{"formula": "TaIr4Al3", "sg": "No. 123", "xc": "DFT-r2SCAN", "volume of the conventional unit cell [Å³]": 111.8, "number of atoms in the cell": 8, "volume per atom [Å³]": 13.98}
{"formula": "Rb2AgInF6", "sg": "No. 225", "xc": "WC", "volume of the conventional unit cell (Z = 4) [Å³]": 711.0}
{"formula": "EuAuTeF", "sg": "No. 129", "xc": "PBEsol+U", "volume of the conventional unit cell (8 atoms) [Å³]": 169.6, "volume per atom [Å³]": 21.20}
{"formula": "TaCoAl", "sg": "No. 63", "xc": "DFT-r2SCAN", "volume of the conventional unit cell (Z = 4) [Å³]": 170.8}
{"formula": "CsCl-type YAg", "xc": "PBE+D3", "volume of the conventional unit cell (2 atoms) [Å³]": 46.32, "volume per atom [Å³]": 23.16}
{"formula": "ordered Mg0.2Cd0.8Te", "sg": "No. 82", "xc": "r2SCAN+rVV10", "volume of the conventional unit cell [Å³]": 686.8, "number of atoms in the cell": 20}
{"formula": "CoPd", "sg": "P4/nmm", "xc": "DFT (LDA)", "volume of the conventional unit cell (4 atoms) [Å³]": 48.94}
{"formula": "TiCoPtGa", "sg": "No. 119", "xc": "BLYP", "volume of the conventional unit cell (Z = 2) [Å³]": 116.5}